Calculated properties

Q: What does LDA give for Sb2S2Se in R-3m, No. 166 (-2.25% biaxial strain in the (0001) plane, other dimensions held) (remark: doubtful: it relaxed to a cell whose proportions differ from the given one's by over 8%)?
A: The lowest q = 0 optical phonon frequency ν_opt (minus sign if imaginary) is 70.12 cm^-1.

Q: What does r2SCAN give for EuNiSi2 in Cmcm, No. 63?
A: The atomic volume is 17.1 Å³ per atom.

Q: What does rVV10 give for Fe5Ge3 in Im-3m, No. 229?
A: The polycrystalline Poisson's ratio ν (Hill average) is 0.332, the polycrystalline longitudinal elastic wave velocity vl is 5.822 km/s, the aggregate shear-wave velocity VS is 2.917 km/s and the θD^el is 426.5 K.

Q: What does r2SCAN+rVV10 with HSE06 band edges give for the Ag(100)/KZnF3(100) interface, coincidence cell 3 (remark: this method failed a lab check: a barrier's change between two metals on one substrate)?
A: The n-type Schottky barrier is 2.45 eV and the p-type Schottky barrier is 3.93 eV.

Task: estimate the r2SCAN result for Sc2NiCuGa4 in Amm2, No. 38.
Answer: N_3d(EF) of Sc in states/(eV·Sc atom) 0.49, N_3d(EF) of Ni in states/(eV·Ni atom) 0.21, N_3d(EF) of Cu in states/(eV·Cu atom) 0.066, N_4s(EF) of Ga in states/(eV·Ga atom) 0.013 and N_4p(EF) of Ga in states/(eV·Ga atom) 0.15

Experiment gives PtHgF6 (R-3) a = 5.132 Å (LiSbF6 type) and a density of 7.55 g/cm³ (LiSbF6 type, powder).
Q: What does HSE06 give for PtHgF6 in R-3?
A: The a-axis lattice constant is 5.300 Å, the c-axis lattice parameter is 14.85 Å, the density is 7.028 g/cm^3, the mean nearest-neighbour distance is 1.986 Å, the minimum distance from F to its nearest neighbors is 1.939 Å and the maximum distance from F to its first-shell neighbors is 1.939 Å.

Q: What does r2SCAN give for Y5Ga2 in C2/c, No. 15?
A: The Y–Ga nearest-neighbor distance is 2.95 Å.

Task: estimate the r2SCAN result for Ti3MnB4 in Pmmm, No. 47 (remark: metallic, and in good metals electrons carry most of the heat).
Answer: K/μ 1.20, longitudinal acoustic velocity 9.48 km/s, speed of sound (transverse waves) 5.96 km/s, average acoustic velocity 6.57 km/s, Debye temperature TD 915 K and minimal lattice thermal conductivity (k_min) 2.6 W/(m K)